With r2SCAN meta-GGA, we obtain for orthorhombic Y₆Ag₅Tl (Cmmm) a formation energy from the elements of -0.4 eV per atom.

Calculations on tetragonal NaMnAs (P4/nmm) with r2SCAN meta-GGA yield a formation energy from the elements of -0.7 eV per atom.

With r2SCAN meta-GGA, we obtain for LiCeCu2P2 (P-3m1) a formation energy from the elements of -0.9 eV per atom.

Calculations on Zr3RhPt2Zn3 (P-62m) with r2SCAN meta-GGA yield a formation energy from the elements of -0.8 eV per atom.